optB88-vdW predicts that tetragonal TlInTe2 has a conventional cell volume (Z = 4) of 541.0 Å³.
SevenNet-0 (machine-learned potential) gives ordered Sn0.5Si0.5O2 (Cc) a volume of the conventional unit cell (24 atoms) of 529.1 Å³.
PBE gives CsB3O5 (Fdd2) a conventional cell volume of 1098 Å³ and a number of formula units Z of 8.
r2SCAN gives Ba2PdHfO6 (Fm-3m) a cell volume V of 545.2 Å³ and a number of formula units Z of 4.
r2SCAN gives MnFeF6 (R-3) (remark: not the ground state) a unit-cell volume (hexagonal axes) of 340.6 Å³ and a number of atoms in the cell of 24.
r2SCAN predicts that CoPd8Se8 (P-4) has a unit-cell volume (Z = 1) of 334.2 Å³.
PBEsol gives Sc3ZnN (Pm-3m) a unit cell volume (Z = 1) of 82.50 Å³.
r2SCAN predicts that MgHfIr2 (Fm-3m) has a cell volume (Z = 4) of 254.7 Å³.
PBE predicts that CsRbGeF6 (F-43m) has a unit cell volume of 730.9 Å³ and a number of formula units Z of 4.
revPBE gives NiTi2 (Fm-3m) a unit cell volume of 203.4 Å³, a number of atoms in the cell of 12 and a volume per atom of 16.95 Å³.
WC predicts that WC (P6_3mc) has a unit cell volume of 49.81 Å³ and a number of formula units Z of 2.
r2SCAN predicts that Na3(SeO4)F (P-43m) has a unit cell volume (Z = 1) of 124.8 Å³.
r2SCAN predicts that BeAl2C2 (P-3m1) has a unit cell volume of 49.24 Å³ and a number of atoms in the cell of 5.
PET-OMat-S (machine-learned potential) gives BaSb2Al2O7 (R32) a cell volume V (hexagonal axes, Z = 3) of 644.2 Å³.
AM05 gives LuNiSi3 (Cmmm) a cell volume (20 atoms) of 306.2 Å³ and a volume per atom of 15.31 Å³.
r2SCAN gives GdMnNi2Cu2 (Cmmm) a cell volume (Z = 2) of 175.3 Å³.
PET-OMAD-S (machine-learned potential) predicts that TaVN2 (Imm2) has a unit cell volume of 153.6 Å³ and a number of formula units Z of 4.
r2SCAN predicts that BaSrBi2NiTe2O12 (R3) has a unit cell volume (hexagonal axes, Z = 3) of 753.7 Å³.
r2SCAN gives Zn4B6O12Te (I-43m) a volume of the conventional unit cell (Z = 2) of 465.5 Å³.
r2SCAN predicts that GaAsO4 (I-4) has a unit cell volume (Z = 2) of 194.2 Å³.
r2SCAN predicts that LaPtSn (P63mc) has a conventional cell volume of 150.8 Å³ and a number of atoms in the cell of 6.
PBEsol predicts that Sr4GeS5 (I4) has a cell volume of 511.4 Å³ and a number of atoms in the cell of 20.
SCAN gives alpha-CuInSe2 a volume of the conventional unit cell (Z = 4) of 390.4 Å³.
r²SCAN+SOC gives Cd2ZrN2 (P-3m1) a volume of the conventional unit cell (5 atoms) of 73.96 Å³.
SevenNet-0 (machine-learned potential) gives Ag2GeS3 (Cmc2_1) a cell volume V (Z = 4) of 552.6 Å³ and a volume per atom of 23.02 Å³.
PBEsol predicts that MnCo2Pt5Ni2 (P2/m) has a unit cell volume (Z = 1) of 131.3 Å³ and a volume per atom of 13.13 Å³.
r²SCAN+rVV10 gives Hf4Ir4Bi3Sb (P-43m) a cell volume (Z = 1) of 258.3 Å³.
PET-OMAD-S (machine-learned potential) predicts that Au2CuSn3 (P-3m1) has a cell volume (Z = 2) of 252.2 Å³.
r2SCAN predicts that Sc8Sb2TeSeI8 (P2/m) has a volume of the unit cell (Z = 1) of 619.6 Å³ and a volume per atom of 30.98 Å³.
SevenNet-l3i5 (machine-learned potential) predicts that YScAl2O6 (R32) has a unit cell volume (hexagonal axes) of 302.0 Å³ and a number of formula units Z of 3.
BLYP gives silver subfluoride (Ag2F) (P-3m1) a cell volume V (Z = 1) of 49.12 Å³ and a volume per atom of 16.37 Å³.
PET-OMAD-S (machine-learned potential) gives ordered Sn0.125Si0.875C (Pm) a cell volume (16 atoms) of 175.8 Å³ and a volume per atom of 10.99 Å³.